tetragonal thallium monoselenide (space group I4/mcm, tetragonal) | r2SCAN with spin-orbit coupling | r2SCAN+SOC band gap 0.13 eV | r2SCAN topological gap 0.00 eV
titanium tantalum aluminum carbide TiTa3Al2C2 (space group P3m1, trigonal) | DFT-PBEsol | lowest q = 0 optical phonon frequency ν_opt (minus sign if imaginary) 68.50 cm^-1 | ρ_ph(300 K) in the ab plane 15.35 μΩ cm | phonon-limited resistivity along the c axis at 300 K 63.45 μΩ cm | electron-phonon coupling strength λ 0.330 | conduction-electron mean free path at 300 K 8.636 nm